[LDA] B20 cobalt monosilicide (space group No. 198): volume of the unit cell = 82.97 Å³, number of atoms in the cell = 8
[r²SCAN] K2HgSiO4 (space group No. 82): unit cell volume = 254.6 Å³, number of formula units Z = 2, volume per atom = 15.91 Å³
[PET-OMat-S (machine-learned potential)] CaPtAl2 (space group No. 63): unit-cell volume (Z = 4) = 322.7 Å³
[non-SCC DFTB (tight binding)] silicon dioxide (space group No. 155): conventional cell volume (hexagonal axes, Z = 9) = 408.3 Å³, volume per atom = 15.12 Å³
[GGA-PBEsol] Ba4HgPb2 (space group R-3m): cell volume (hexagonal axes) = 869.3 Å³, number of formula units Z = 3, volume per atom = 41.40 Å³
[GGA-PBEsol] CaMg2Zn3 (space group No. 123): unit cell volume = 114.7 Å³, number of formula units Z = 1, volume per atom = 19.11 Å³
[r²SCAN] Ba5Pa3O12 (space group No. 14): unit cell volume (Z = 2) = 723.6 Å³
[SevenNet-l3i5 (machine-learned potential)] PtCuTe2 (space group No. 123): cell volume = 85.70 Å³, number of formula units Z = 1